1. rhombohedral NiS(11-20)/oP10-CrB4(101) junction: r2SCAN+rVV10 work of separation W_sep 1.93 J/m2, shortest film–substrate distance 1.87 Å, work function difference (NiS minus CrB4) 0.17 eV
2. tetragonal InGaSb2(001) [zincblende (100)]/cubic CuI(110) junction: r2SCAN+rVV10 work of separation W_sep 0.44 J/m2, shortest film–substrate distance 2.48 Å, interfacial dipole shift -0.75 eV
3. tetragonal Mg2NH [I4_1/amd, tetragonal]: DFT-r2SCAN volume per atom 10.7 Å^3/atom
4. hexagonal Y6PdGe2 [P-62m, hexagonal]: DFT-r2SCAN density of states at the Fermi level 0.67 per eV per atom
5. Ba4SiGeS4Se4 [Pm], -0.75% uniaxial strain along [010]: AM05 calculated direct gap Eg,dir 2.175 eV
6. rhombohedral BaAu6Ga [R-3m, rhombohedral]: DFT-r2SCAN unscreened Drude plasma energy 4.06 eV, unscreened plasma energy (minimum over polarisation directions) 2.17 eV, plasmonic figure of merit −ε′/ε″ at 633 nm 0.31, solar-weighted absorptance of an optically thick sample 38 %, luminous transmittance T_lum for a 10 nm thin film 27 %, bandwidth of hyperbolic dispersion 0.00 eV
7. rhombohedral Cs5As2Br12 [R-3m, rhombohedral]: r2SCAN+rVV10 (remark: without LO-TO splitting) highest phonon wavenumber at q = 0 (without LO–TO splitting) 218 cm^-1
8. PtNi2Si4 [R-3m], (11-20) surface, 9.2 Å film: DFT-PBEsol (remark: doubtful) electronic density of states near the Fermi level (within about 0.2 eV) 0.281 states/eV per atom
9. wurtzite-derived Mg2SbN3, substitutional carbon on the nitrogen site, site 4a at 0 0.35 0.88: r2SCAN with HSE06 band edges (remark: further charges may be stable) (0/-) defect level above the top of the valence band 1.45 eV, (0/-) defect level below the bottom of the conduction band 1.25 eV
10. RTP (RTP), self-trapped hole (STH): DFT-r2SCAN E_trap 0.91 eV, energy level above the valence band maximum 2.39 eV, distortion energy E_dist 1.48 eV
11. CdIn2S4 [Fd-3m]: HSEsol (remark: of the electrons alone, at long wavelengths) refraction index 2.48, birefringence δ 0.000 [experiment: refractive index 2.55]
12. orthorhombic Na2BeTe2 [Ibam, orthorhombic]: r2SCAN+rVV10 shifted to the HSE06 gap refractive index extrapolated to infinite wavelength 2.34, ε_inf 5.47, refractive index at a wavelength of 589 nm 2.49, Δn(λ → ∞) 0.109, double refraction for 589 nm light 0.131, Abbe number Vd 12